Calculated properties

[HSE06] rhombohedral MgLaAg₂ [#166]: unit cell volume (hexagonal axes, Z = 3) = 293.0 Å³
[PBEsol] hexagonal SrAl [#194]: unit cell volume (8 atoms) = 286.1 Å³, volume per atom = 35.77 Å³
[CHGNet 0.3.0+D3(BJ) (machine-learned potential)] AlN [Fm-3m]: unit cell volume = 65.12 Å³, number of atoms in the cell = 8
[MACE-MPA-0 (machine-learned potential)] monoclinic SnPbGe₂Si₁₆ [#6]: unit cell volume = 445.2 Å³, number of formula units Z = 1
[rSCAN] fluorite-type PtIn₂: unit cell volume = 262.0 Å³, number of formula units Z = 4
[r2SCAN] TlZnRhSe3 [R3m]: unit cell volume (hexagonal axes, Z = 3) = 414.0 Å³, volume per atom = 23.00 Å³
[PBE] trigonal TaNbC₂ [#164]: unit cell volume = 47.77 Å³, number of formula units Z = 1
[PBEsol] rhombohedral BaNbP₂ [#166]: unit cell volume (hexagonal axes) = 259.2 Å³, number of formula units Z = 3
[HISS] orthorhombic FePd₃Cu [#63] (remark: doubtful: it relaxed to a cell whose proportions differ from the given one's by over 8%): unit cell volume = 286.6 Å³, number of atoms in the cell = 20
[r2SCAN] hexagonal LaNiSn [#189]: unit cell volume (9 atoms) = 199.1 Å³
[SevenNet-0 (machine-learned potential)] trigonal Na₂CoCrO₄ [#164]: unit cell volume = 85.59 Å³, number of formula units Z = 1, volume per atom = 10.70 Å³
[rev-vdW-DF2] BiSb3S2Se2Te2 [Pm]: unit cell volume = 290.6 Å³, number of formula units Z = 1, volume per atom = 29.06 Å³
[r2SCAN] monoclinic Mg₂AgInS₄ [#8]: unit cell volume = 376.1 Å³, number of formula units Z = 2
[r2SCAN] rhombohedral Hf₄NbC₅ [#166]: unit cell volume (hexagonal axes) = 366.6 Å³, number of formula units Z = 3
[PET-OMat-S (machine-learned potential)] trigonal potassium hexachlorotitanate [#164]: unit cell volume = 256.3 Å³, number of atoms in the cell = 9
[r2SCAN] orthorhombic Sn₂IF₃ [#20]: unit cell volume = 562.1 Å³, number of atoms in the cell = 24
[GFN1-xTB (tight binding)] Sn2Ge5Si [Fmm2]: unit cell volume = 821.9 Å³, number of atoms in the cell = 32
[r2SCAN] cubic cobalt monogermanide [#216]: unit cell volume (Z = 4) = 141.6 Å³, volume per atom = 17.70 Å³
[r2SCAN] tetragonal CrFe₂Rh [#139] (remark: doubtful): unit cell volume (Z = 2) = 103.7 Å³
[LDA] orthorhombic Ta₂NbCN₂ [#38]: unit cell volume = 135.7 Å³, number of atoms in the cell = 12
[r2SCAN] tetragonal Fe₂Pd₃CuAl₆ [#123]: unit cell volume = 160.9 Å³, number of atoms in the cell = 12, volume per atom = 13.41 Å³
[r2SCAN+rVV10] orthorhombic In₄SnSe₂S₆ [#51]: unit cell volume = 633.4 Å³, number of formula units Z = 2
[PBEsol] orthorhombic Ho₅Tl₂Sb₂ [#64]: unit cell volume = 970.9 Å³, number of formula units Z = 4
[r2SCAN] rhombohedral Ca₂Pd₃P [#166]: unit cell volume (hexagonal axes) = 322.7 Å³, number of formula units Z = 3
[PBEsol] monoclinic BaCdTiSe₄ [#11]: unit cell volume = 385.6 Å³, number of atoms in the cell = 14
[MACE-MPA-0 (machine-learned potential)] triclinic In₂AlGaB₂N₆ [#1]: unit cell volume = 136.1 Å³, number of formula units Z = 1
[AM05] tetragonal TaW [#123]: unit cell volume = 33.84 Å³, number of atoms in the cell = 2, volume per atom = 16.92 Å³
[PBEsol] Al2Te3 [R-3c]: unit cell volume (hexagonal axes) = 795.5 Å³, number of formula units Z = 6
[PBEsol] hexagonal Gd₂Au₂GaSb [#187]: unit cell volume = 134.3 Å³, number of formula units Z = 1, volume per atom = 22.38 Å³
[r2SCAN+rVV10] orthorhombic Rb₂CaInBr₅ [#36]: unit cell volume = 1321 Å³, number of formula units Z = 4
[SOGGA11] Ge5SSe2Te2 [R-3m]: unit cell volume (hexagonal axes, 30 atoms) = 655.3 Å³
[LDA] orthorhombic InAl₂As₃ [#44]: unit cell volume (12 atoms) = 288.7 Å³